{"compound": "GaPoBr", "space_group": "Pnnm", "method": "HSE06", "theoretical Eg [eV]": 2.0}
{"compound": "C12H16Cl2AuN4O2", "space_group": "P-1", "system": "external pressure of 8 GPa", "method": "rVV10", "remark": "doubtful: the average over energy may be far from the value at the Fermi level itself, and can even change the other way", "D(E) averaged from about 0.4 eV below to about 0.4 eV above EF [states/eV per atom]": 0.072}
{"compound": "Am2Ti3O8", "space_group": "C2/m", "method": "HSE06", "theoretical Eg [eV]": 0.2}
{"compound": "epsilon-tantalum mononitride", "space_group": "P-62m", "system": "under biaxial strain of -1.6% in the (0001) plane", "experiment": "unstrained TaN (ε, hexagonal, P-62m): band gap = 0 eV (a metal, no gap)", "method": "TM", "theoretical Eg [eV]": 0.0}
{"compound": "K (potassium metal)", "space_group": "Cmcm", "experiment": "K (Im-3m): plasma energy = 3.94 eV (from optical plasma edge, core polarisation neglected)", "method": "r2SCAN", "plasma frequency ωp [eV]": 4.28, "Fermi velocity vF (rms) [×10⁵ m/s]": 8.56, "ρ·λ [×10⁻¹⁶ Ω m²]": 23.0, "lowest free-carrier plasma energy [eV]": 4.27, "maximum plasma energy ħω_p [eV]": 4.29, "product of resistivity and electron mean free path along the most favourable axis [×10⁻¹⁶ Ω m²]": 22.8}
{"compound": "B11 ZrAg (001)", "system": "Ag termination above Zr", "method": "r2SCAN", "perpendicular relaxation of the outermost silver atoms away from the slab's central plane [Å]": 0.04}
{"compound": "La2In3Sn3", "space_group": "Pmmm", "method": "r2SCAN", "formation energy [eV per atom]": -0.6}
{"compound": "VSiC2", "space_group": "P3m1", "method": "vdW-DF-cx", "D(E) averaged from about 0.4 eV below to about 0.4 eV above EF [states/eV per atom]": 0.380}